At the r2SCAN+rVV10 level, the rhombohedral LaAlO3(10-14) (distorted by relaxation)/bcc W(110) interface (remark: this method missed its lab check) shows a bulk static dielectric constant of the film material along the film normal of 26.4 and a bulk electronic dielectric constant of the film material normal to the interface of 4.42.
At the r2SCAN+rVV10 level, the MgO(100)/Mo2N(001) interface (remark: this method missed its lab check) shows a bulk static dielectric constant of the film material along the film normal of 9.38 and a bulk electronic dielectric constant of the film material normal to the interface of 3.01.
According to r2SCAN+rVV10, Pnma CaZrO3(100) on monolayer MoS2 (remark: this method missed its lab check) has a bulk static dielectric constant of the film material along the film normal of 28.4 and a bulk electronic dielectric constant of the film material normal to the interface of 4.32.
According to r2SCAN+rVV10, the CaZrO3(010)/Cu(100) interface (remark: this method missed its lab check) has a bulk static dielectric constant of the film material along the film normal of 49.4 and a bulk electronic dielectric constant of the film material normal to the interface of 4.23.
According to r2SCAN+rVV10, the BaZrO3(110)/NiSi2(110) interface (remark: this method missed its lab check) has a bulk static dielectric constant of the film material along the film normal of 50.1 and a bulk electronic dielectric constant of the film material normal to the interface of 4.51.
At the r2SCAN+rVV10 level, the BaZrO3(100)/Au(100) interface (remark: this method missed its lab check) shows a bulk static dielectric constant of the film material along the film normal of 50.1 and a bulk electronic dielectric constant of the film material normal to the interface of 4.51.